DFT results

## ScSe2 (P-1)
r²SCAN+rVV10 results
hole effective mass m_h* at 17° to the [11−1] axis: 0.18 m_0
hole effective mass m_h* at 9° to the [111] axis: 0.89 m_0
m_h* (19° from a*): 4.1 m_0

## MgMnF6 (P-31c)
r²SCAN+U results
m_h (∥ ab): 12 m_0
m_h* along c: 4.6 m_0

## C2H8ClN5O (P-1)
r²SCAN+rVV10 results
m*_h,b: 2.0 m_0
m_h* (6° from a): 30 m_0

## C17H14FeO3 (P-1)
r²SCAN+rVV10 results
hole effective mass m_h* at 10° to the [111] axis: 10 m_0
hole effective mass m_h* at 15° to the [01−1] axis: 21 m_0

## KGaTe2 (C2/c)
r²SCAN+rVV10 results
m_h* (∥ a): 0.95 m_0
m*_h,b: 0.95 m_0

## Na2In2ZrS6 (C2/m)
r2SCAN results
m*_h,b: 0.63 m_0
m_h* (14° from a*): 2.3 m_0
m_h at 14° to [001]: 5.0 m_0

## SrAg2SnSeS3 (P1)
r²SCAN+rVV10 results
hole eff. mass (7° from ab-plane normal): 0.31 m_0
hole effective mass m_h* at 7° to the [1−10] axis: 0.35 m_0
hole effective mass m_h* at 4° to the [110] axis: 1.0 m_0

## C24H20Br2N2O4 (P-1)
r²SCAN+rVV10 results
m_h* (8° from a): 5.9 m_0
hole effective mass m_h* at 28° to the [111] axis: 20 m_0
hole effective mass m_h* at 6° to the [01−1] axis: 29 m_0

## PbLa2Cl8 (C2/m)
r²SCAN+rVV10 results
m*_h,b: 0.96 m_0
m_h* along c: 1.2 m_0

## BaS2F10 (C2/c)
r²SCAN+rVV10 results
hole eff. mass (16° from ab-plane normal): 5.8 m_0
m_h* (16° from a): 10 m_0

## NaV(HPO4)2 (C2/c)
r²SCAN+U results
m_h* along c: 6.6 m_0

## RbFe(SO4)2 (C2/m)
r²SCAN+U results
m*_h,b: 5.0 m_0
m_h* (16° from a): 5.2 m_0
hole eff. mass (16° from ab-plane normal): 22 m_0

## BaAs2Se4 (Cc)
r²SCAN+rVV10 results
m_h* (7° from a): 0.89 m_0
m*_h,b: 1.0 m_0
hole eff. mass (7° from ab-plane normal): 1.7 m_0

## Na3BiNp2Se6 (C2/m)
r²SCAN+rVV10 results
m_h* (∥ a): 4.0 m_0

## Na2In3GaBr6 (C2/m)
r²SCAN+rVV10 results
m_h* along c: 0.30 m_0
m*_h,b: 0.31 m_0
effective mass of holes normal to the (100) plane: 5.7 m_0

## CsMnNpS3 (P21/m)
r²SCAN+rVV10 results
m*_h,b: 0.29 m_0
m_h* (∥ a): 18 m_0

## CsCoF6 (C2/m)
r²SCAN+U results
m_h* (7° from a): 26 m_0
m*_h,b: 46 m_0

## LaGeSbO6 (P312)
r2SCAN results
m_h (∥ ab): 3.4 m_0
m_h* along c: 3.5 m_0

## K2InGaO4 (I-4)
r2SCAN results
m_h (∥ ab): 4.0 m_0
m_h* along c: 1.6 m_0

## PbLuCuS3 (Cmcm)
r2SCAN results
m_h* (∥ a): 0.96 m_0
m*_h,b: 2.2 m_0
m_h* along c: 2.9 m_0

## YInTeS (R3m)
r²SCAN+rVV10 results
m_h (∥ ab): 0.47 m_0
m_h* along c: 0.17 m_0

## Er(NO3)3 (P2_1/c)
r²SCAN+rVV10 results
m_h at 2° to [001]: 6.5 m_0
m*_h,b: 13 m_0
m_h* (2° from a*): 28 m_0

## C11H18CdO10 (P-1)
r²SCAN+rVV10 results
m_h* (15° from a*): 14 m_0
effective mass of holes at 14° to the b-axis: 48 m_0

## K2Hg3Br8 (C2/m)
r²SCAN+rVV10 results
m_h* along c: 1.3 m_0
m*_h,b: 1.4 m_0
effective mass of holes normal to the (100) plane: 9.2 m_0